Calculated properties

At the MS-B86bl level, Ti-site Zr (Zr_Ti) (8-fold site) in Ti5Si3O (P63/mcm) (with 10% zirconium) shows a density of states within about 0.4 eV of the Fermi level of 0.524 states/eV per atom.
At the HSE06 level, Tl2HfI4Cl2 (C2/m) shows a calculated band gap of 2.92 eV.
According to r²SCAN, ZrCo4Ni (F-43m) has a reflectance (450 nm) of 62 %, a reflectance (550 nm) of 57 %, a reflectance (633 nm) of 58 % and a reflectance (650 nm) of 58 %.
At the r²SCAN level, Ru-99 Mossbauer data on Ta2RuRh (I4/mmm) shows an isomer shift against Ru metal (Ru) of 0.05 mm/s, a quadrupole coupling (Ru) of 0.08 mm/s, a field gradient Vzz (Ru) of 1.06 ×10²¹ V/m² and a field gradient's asymmetry (Ru) of 0.00.
At the HSE06 level, SnSi2Ge3C2 (Pmm2) shows a calculated band gap of 0.00 eV.
At the r2SCAN+rVV10 level, P63/mmc MoSe2(0001) on P-6c2 BaTiSi3O9(0001) shows a work of separation of 0.33 J/m², a shortest distance across of 3.11 Å and an interface dipole of -0.33 eV.
According to r²SCAN, Pd5PtAs (P4/mmm) has a states at the Fermi level of 0.55 per eV per atom.
According to r2SCAN+rVV10 with HSE06 band edges, Zr-site Nb (Nb_Zr) in ZrS2 (R-3m) has a transition level above valence band (+1/0) of 1.03 eV and a transition level below conduction band (+1/0) of 0.60 eV.
At the r²SCAN level, MnPt6Al5 (C2/m) shows an elastic constant (C44) of 77.4 GPa, an elastic constant (C55) of 70.7 GPa, an elastic constant (C66) of 86.9 GPa, an elastic constant (C15) of -27.4 GPa, an elastic constant (C25) of 34.9 GPa and an elastic constant (C35) of -27.4 GPa.
According to r²SCAN, La2MgGa7 (P-4m2) has a plasma frequency of 4.19 eV, a rms Fermi velocity of 5.32 ×10⁵ m/s, a resistivity times mean free path of 16.8 ×10⁻¹⁶ Ω m², a lowest plasma frequency of 4.10 eV, a highest plasma frequency of 4.22 eV and a resistivity times mean free path along best axis of 15.4 ×10⁻¹⁶ Ω m².
According to PBEsol, CsAcSe2 (P63/mmc) has a shear modulus (Hill average) of 16.87 GPa, a Young's modulus (Hill average) of 42.98 GPa, an elastic constant C11 of 56.30 GPa, an elastic constant C12 of 22.02 GPa and an elastic constant C13 of 19.75 GPa.
According to r²SCAN, BaAgSn (P63/mmc) has a net magnetic moment of 0.08 μB per atom.
At the r²SCAN level, Fe6NiPd5 (Immm) shows a net magnetic moment of 1.74 μB per atom.
At the r2SCAN+rVV10 level, YScSbTe (R3m) shows a unscreened plasma energy of free electrons of 2.52 eV, a least unscreened plasma energy over polarisations of 1.73 eV, a lowest plasmon of 15.68 eV, an interband onset of 0.39 eV, a sunlight absorbed by an opaque piece of 62 % and a daylight through a 10 nm film of 39 %.
At the r²SCAN level, Zr2Ir (I4/mcm) shows a resistivity times mean free path along worst axis of 15.8 ×10⁻¹⁶ Ω m².
At the PBEsol level, YRu2Zn3 (P6/mmm) shows an elastic constant C33 of 281.5 GPa, an elastic constant C44 of 61.39 GPa, a Poisson's ratio (Hill average) of 0.339, a longitudinal speed of sound in a polycrystal of 4.984 km/s, a transverse speed of sound in a polycrystal of 2.458 km/s and an elastic Debye temperature of 325.7 K.
According to r²SCAN, V8MoRu2 (C2/m) has a plasma frequency of 4.75 eV, a rms Fermi velocity of 4.44 ×10⁵ m/s, a resistivity times mean free path of 10.7 ×10⁻¹⁶ Ω m², a lowest plasma frequency of 4.49 eV, a highest plasma frequency of 5.01 eV and a resistivity times mean free path along best axis of 9.99 ×10⁻¹⁶ Ω m².
At the PBEsol+DMFT level, Ba4NiBiO8 (Cmmm) ([001] axis strained uniaxially by +4.5%) shows a calculated band gap of 0.00 eV.
According to r²SCAN, BaSrLaBiO6 (Pc) (T/K = 300) has a lattice thermal conductivity of 1.3 W/(m K), an isotopically pure lattice thermal conductivity of 1.3 W/(m K), a lattice thermal conductivity in 100 nm grains of 1.1 W/(m K), a lattice thermal diffusivity of 0.59 mm²/s, an isochoric heat capacity of 2.15 MJ/(m³ K) and a heat capacity weighted anharmonic linewidth percent of frequency of 5.4.
According to BEEF-vdW, LaW2N3 (P4/mmm) (compare: mixture) has a formation energy in BEEF-vdW of -0.803 eV per atom, a spread of the formation energy over BEEF-vdW's ensemble of 0.194 eV per atom, a spread of the energy above the mixture of its competing phases of 50 meV per atom and a share of the ensemble in which it lies below the mixture of its competing phases of 38 %.
According to r²SCAN, Mn3Rh (I4/mmm) has a plasma frequency of 2.80 eV, a rms Fermi velocity of 3.10 ×10⁵ m/s, a resistivity times mean free path of 21.2 ×10⁻¹⁶ Ω m², a lowest plasma frequency of 2.23 eV, a highest plasma frequency of 3.04 eV and a resistivity times mean free path along best axis of 18.5 ×10⁻¹⁶ Ω m².
According to r2SCAN+rVV10, Mg(0001)/tetragonal MoO2(100), fit 2 has a work of separation of 2.18 J/m², a shortest distance across of 2.02 Å and a contact potential of -2.38 eV.
At the r²SCAN level, Pb(SeO3)2 (P21/c) shows a density of 5.26 g/cm³. In experiments on Pb(SeO3)2 (monoclinic), the density is 5.461 g/cm³ (X-ray diffraction).
At the r2SCAN with HSE06 band edges level, a Si vacancy defect (Vac_Si) in CdSiAsP (I212121) (growth conditions most conducive to defect formation) (remark: further charges may be stable) shows a formation energy with Fermi level in mid gap of 2.03 eV.
According to r2SCAN+rVV10, KNa2Tl3I6 (C2/m) has an energy above hull of 23 meV/atom, a cohesive energy of 2.69 eV/atom, a density of 5.16 g/cm³ and a formation energy with spin-orbit coupling of -1.062 eV/atom.
At the r²SCAN level, Ti3Mn2Pt (P4/mmm) shows a plasma energy of 3.3 eV, a root mean square Fermi speed of 0.54 ×10⁶ m/s, a states of both spins at Fermi level of 0.20 per eV per atom, an electron phonon coupling lambda of 0.11, a transport electron phonon coupling of 0.11 and a phonon energy below which half of the transport coupling lies of 14 meV.
According to r2SCAN+rVV10 shifted to the HSE06 gap, Rb2CaPaSe4 (P2/m) has a calculated onset above band gap of 0.26 eV, an onset of direct absorption at 10 per μm of 4.44 eV, a direct absorption at 589 nm of 0.00 per μm and an efficiency of an ideal solar cell 0.5 μm thick by direct absorption of 8.8 %.
According to G0W0 with the Wannier-Mott model (from r2SCAN), Sc3IrS6 (Fdd2) (remark: with the binding by the Wannier-Mott model) has a calculated optical gap by G0W0 and the Bethe-Salpeter equation of 2.38 eV and an energy of the lowest direct exciton by G0W0 and the Bethe-Salpeter equation of 2.38 eV.
At the PET-MAD-S 1.6 (machine-learned potential) level, KTaAs2 (I-42d) shows a volume of 33.9 Å³ per atom.
According to r²SCAN, Sc5Pd4Au (P4/mmm) has an interband ε2 (3 eV) of 4.8 and an interband ε2 (5 eV) of 13.
At the r²SCAN level, TiPtP (P-62m) shows a colour CIELAB (L*) of 77, a colour CIELAB (a*) of 2, a colour CIELAB (b*) of 4 and a colour CIELAB (C*) of 4.
At the r²SCAN level, LaCoIrP2 (I-4m2) shows a nearest neighbours (Co–P) of 2.29 Å, a nearest neighbours (Ir–P) of 2.29 Å and a nearest neighbours (La–P) of 3.17 Å.